DFT results

compound, space group, theory, remark, result
tetragonal TiSn₂O₄ (titanium tin oxide), "P4₂/mbc, tetragonal", HSE06 hybrid DFT, -, unit cell volume (Z = 4) 431.2 Å³
orthorhombic TaNi₂B₄ (tantalum nickel boride), "Immm, orthorhombic", HSE06 hybrid DFT, -, cell volume V (14 atoms) 119.4 Å³
RuPd7Pt, Imm2, vdW-DF2, "doubtful: the cells may be in different spin or electronic states, so their differences needn't come from the stated change", unit cell volume 304.3 Å³; number of atoms in the cell 18
trigonal AsLa₂O₂, "P3̄m1, trigonal", r2SCAN meta-GGA, -, unit cell volume 106.3 Å³; number of atoms in the cell 5
monoclinic AsBr₄N₂P, "Cm, monoclinic", PET-MAD-S 1.6+D3(BJ) (machine-learned potential), -, volume of the conventional unit cell 446.8 Å³; number of formula units Z 2
rhombohedral BiSn₃Te₄ (bismuth tin telluride), "R3̄m, rhombohedral", r2SCAN+rVV10, -, unit cell volume (hexagonal axes) 763.7 Å³; number of formula units Z 3
orthorhombic TiHf₂NbSe₈ (titanium hafnium niobium selenide), "Cmm2, orthorhombic", r2SCAN meta-GGA, -, volume of the conventional unit cell (24 atoms) 589.6 Å³
Al4PBi2Sb, Pmm2, GGA-PBEsol, -, unit cell volume 223.8 Å³; number of atoms in the cell 8
rhombohedral Al₇Bi₂PSb₄, "R3m, rhombohedral", GGA-PBEsol, -, "unit cell volume (hexagonal axes, 42 atoms) 1205 Å³; volume per atom 28.68 Å³"
InGaN2, Pmn21, GFN1-xTB (tight binding), -, volume of the conventional unit cell 119.2 Å³; number of formula units Z 2
monoclinic ZnSb₂ (zinc antimonide), "P2₁/c, monoclinic", r2SCAN+rVV10, -, unit cell volume (24 atoms) 731.5 Å³; volume per atom 30.48 Å³
Nb2N, Pnnm, r2SCAN meta-GGA, -, volume of the conventional unit cell (Z = 2) 80.77 Å³; volume per atom 13.46 Å³
tetragonal SiO₂ (silica), "I4₁/amd, tetragonal", CHGNet 0.3.0 (machine-learned potential), -, conventional cell volume (12 atoms) 104.1 Å³
hexagonal Zr₆PdGe₂ (zirconium palladium germanide), "P6̄2m, hexagonal", r2SCAN meta-GGA, -, volume of the unit cell 183.2 Å³; number of formula units Z 1
tetragonal Ti-W-Cu compound TiWCu, "P4/nmm, tetragonal", GGA-PBEsol, -, volume of the unit cell (Z = 2) 85.86 Å³
monoclinic Cd₄Ge₃La₄Si, "C2, monoclinic", r2SCAN meta-GGA, -, unit cell volume 617.8 Å³; number of formula units Z 2
AgIn4I5, R-3m, PBEsol0, -, "cell volume V (hexagonal axes, Z = 3) 1114 Å³"
ZrRhPdCu, Pmmm, r2SCAN+D3(BJ)-ATM, -, volume of the conventional unit cell (4 atoms) 59.77 Å³
orthorhombic LiGaTe₂ (lithium gallium telluride), "Pna2₁, orthorhombic", r2SCAN+rVV10, -, unit cell volume (16 atoms) 473.3 Å³
rock-salt ScS, Fm-3m, SCAN, -, cell volume (Z = 4) 141.2 Å³
rhombohedral BGaN₂, "R3m, rhombohedral", PET-OMat-S (machine-learned potential), -, "volume of the conventional unit cell (hexagonal axes, 12 atoms) 105.6 Å³; volume per atom 8.797 Å³"
PtSO4, Ibam, r2SCAN+rVV10, -, unit-cell volume 296.4 Å³; number of atoms in the cell 24; volume per atom 12.35 Å³
monoclinic As₄S₅Te, "Cm, monoclinic", rev-vdW-DF2, -, conventional cell volume 450.7 Å³; number of formula units Z 2; volume per atom 22.54 Å³
NiPt, P-3m1, EAM (force field), -, conventional cell volume 51.52 Å³; number of atoms in the cell 4